Computed values

TaFeRh2 [P4/mmm] / MACE-MPA-0 (machine-learned potential) / formation energy from the elements: -0.43 eV/atom